Formula  Method  Shortest distance across [Å]  Interface dipole [eV]
P63/mmc Zr3Al3C5(0001) on Pm-3m Mg3NF3(100)  r2SCAN+rVV10  2.00  0.552
cubic LaS (100) on top of rock-salt MgO (100)  r2SCAN+rVV10  2.93  0.531
MAX-phase V2GaC (0001) on top of tetragonal YPO4 (110)  r2SCAN+rVV10  2.11  1.25
cubic Ca (111) on top of fluorite ThO2 (111)  r2SCAN+rVV10  2.31  1.16
rock-salt HoAs (100) on top of orthorhombic InI (111)  r2SCAN+rVV10  2.95  -0.28
tetragonal MnIr (112) on top of tetragonal NiSi3P4 (101)  r2SCAN+rVV10  2.22  -1.11
bcc Nb (110) on top of cubic RbBr (100)  r2SCAN+rVV10  2.80  2.91
L12 ScRh3 (110) on top of cubic ScAuSn (110)  r2SCAN+rVV10  2.53  0.17